Computed values

tetragonal Ca1 Cu1 Pd1 Si2 (space group I-4m2) by r2SCAN meta-GGA → average net Bader charge per Ca atom 1.40 e, average net Bader charge per Pd atom -0.93 e, average net Bader charge per Cu atom -0.20 e, average net Bader charge per Si atom -0.14 e